Simulation summary

According to r²SCAN, Nb2RhAu in P4/mmm has an energy above hull of 14 meV/atom, a cohesive energy of 5.74 eV/atom, a states at Fermi level of 0.81 per eV per atom, an unenhanced Sommerfeld coefficient of 7.64 mJ/(mol K²), a density of 12.24 g/cm³ and a formation energy with spin-orbit coupling of -0.328 eV/atom.
According to r²SCAN, NbV₂Ga₂ in P4/mbm has an energy above hull of 98 meV/atom, a cohesive energy of 4.54 eV/atom, a states at Fermi level of 0.44 per eV per atom, an unenhanced Sommerfeld coefficient of 5.25 mJ/(mol K²) and a density of 7.38 g/cm³.
At the r²SCAN level, SrMgZn₂In₂ in P3̄m1 shows an energy above hull of 96 meV/atom, a cohesive energy of 2.17 eV/atom, a states at Fermi level of 0.32 per eV per atom, an unenhanced Sommerfeld coefficient of 4.50 mJ/(mol K²) and a density of 5.52 g/cm³.
At the r²SCAN+rVV10 level, CrSb2Se4 in C2/m shows an energy above hull of 83 meV/atom, a cohesive energy of 3.28 eV/atom, a states at Fermi level of 0.19 per eV per atom, an unenhanced Sommerfeld coefficient of 3.22 mJ/(mol K²), a density of 5.69 g/cm³ and a formation energy with spin-orbit coupling of -0.398 eV/atom.
At the r²SCAN level, Mn₂Ir₅SnB₂ in P4/mbm shows an energy above hull of 23 meV/atom, a cohesive energy of 6.13 eV/atom, a states at Fermi level of 0.17 per eV per atom, an unenhanced Sommerfeld coefficient of 4.0 mJ/(mol K²), a density of 14.82 g/cm³ and a formation energy with spin-orbit coupling of -0.332 eV/atom.
According to r²SCAN, CaLaPd8B2 in P6/mmm has an energy above hull of 70 meV/atom, a cohesive energy of 4.85 eV/atom, a states at Fermi level of 0.32 per eV per atom, an unenhanced Sommerfeld coefficient of 9.0 mJ/(mol K²) and a density of 8.87 g/cm³.
According to r²SCAN, La₈FeAg₂ in C2/m has an energy above hull of 113 meV/atom, a cohesive energy of 3.79 eV/atom, a states at Fermi level of 0.88 per eV per atom, an unenhanced Sommerfeld coefficient of 22.8 mJ/(mol K²) and a density of 6.34 g/cm³.
At the r²SCAN level, Hf3NiPd3As4 in Pm shows an energy above hull of 13 meV/atom, a cohesive energy of 5.14 eV/atom, a states at Fermi level of 0.08 per eV per atom, an unenhanced Sommerfeld coefficient of 2.0 mJ/(mol K²), a density of 10.48 g/cm³ and a formation energy with spin-orbit coupling of -0.821 eV/atom.
At the r²SCAN level, TiCu3Zn in Cmcm shows an energy above hull of 22 meV/atom, a cohesive energy of 3.70 eV/atom, a states at Fermi level of 0.28 per eV per atom, an unenhanced Sommerfeld coefficient of 3.35 mJ/(mol K²) and a density of 7.91 g/cm³.
According to r²SCAN+U, SrEuMnO₄ in I4mm has an energy above hull of 0.0 meV/atom, a states at Fermi level of 0.76 per eV per atom, an unenhanced Sommerfeld coefficient of 12.53 mJ/(mol K²) and a density of 6.58 g/cm³.
According to r²SCAN, B2 DyCd has an energy above hull of 0.0 meV/atom, a states at Fermi level of 0.93 per eV per atom, an unenhanced Sommerfeld coefficient of 4.36 mJ/(mol K²) and a density of 8.87 g/cm³.
According to r²SCAN, MgFePt2 in P4/mmm has an energy above hull of 31 meV/atom, a cohesive energy of 5.03 eV/atom, a states at Fermi level of 0.24 per eV per atom, an unenhanced Sommerfeld coefficient of 2.24 mJ/(mol K²), a density of 13.18 g/cm³ and a formation energy with spin-orbit coupling of -0.573 eV/atom.
At the r²SCAN level, RhPt₂ in Cmcm shows an energy above hull of 6 meV/atom, a cohesive energy of 5.62 eV/atom, a states at Fermi level of 1.28 per eV per atom, an unenhanced Sommerfeld coefficient of 9.06 mJ/(mol K²), a density of 18.34 g/cm³ and a formation energy with spin-orbit coupling of -0.025 eV/atom.
According to r²SCAN, Y2Ga in Pnma has an energy above hull of 31 meV/atom, a cohesive energy of 4.21 eV/atom, a states at Fermi level of 0.68 per eV per atom, an unenhanced Sommerfeld coefficient of 4.80 mJ/(mol K²) and a density of 5.12 g/cm³.
At the r²SCAN level, Mg4Pd2Zn in P4/mmm shows an energy above hull of 92 meV/atom, a cohesive energy of 2.76 eV/atom, a states at Fermi level of 0.30 per eV per atom, an unenhanced Sommerfeld coefficient of 4.97 mJ/(mol K²) and a density of 4.91 g/cm³.
At the r²SCAN level, V5Ni in Cmmm shows an energy above hull of 47 meV/atom, a cohesive energy of 4.73 eV/atom, a states at Fermi level of 0.73 per eV per atom, an unenhanced Sommerfeld coefficient of 10.38 mJ/(mol K²) and a density of 6.79 g/cm³.